Computed values

r2SCAN run on rhombohedral Y₄CaSe₅ (R3̄m) finished: bulk modulus = 74 GPa
r2SCAN+U run on rhombohedral CoZnCa₃O₆ (R3̄c) finished: magnetisation = 0.09 T
r2SCAN run on RuO2 (Pa-3), neutral Ru vacancy, Ru-rich finished: unrelaxed formation energy = 6.37 eV, change of net moment = 0.9 μB
HSE06 run on rhombohedral ordered Ge₀.₉Si₀.₁ (R3m) (remark: doubtful) finished: mean electron effective mass = 0.07 electron masses
HSE06+SOC run on NASICON-type LiTi₂P₃O₁₂, p-type conduction finished: highest power factor over relaxation time (300 K) = 7.2 ×10¹⁰ W/(m K² s), highest power factor over relaxation time (600 K) = 16 ×10¹⁰ W/(m K² s), highest power factor over relaxation time (900 K) = 20 ×10¹⁰ W/(m K² s)
LDA run on tetragonal Pt₂Ta (I4/mmm) finished: bulk modulus = 292 GPa
r2SCAN run on tetragonal Pt₂FeTi (I4/mmm) finished: log moment slope with log volume = 0.77, hydrostatic bulk modulus = 218 GPa
r2SCAN with HSE06 band edges run on MnSi–Si(111) interface, with interfacial Ge (remark: this method failed its lab check) finished: electron barrier = 0.41 eV, hole barrier = 0.71 eV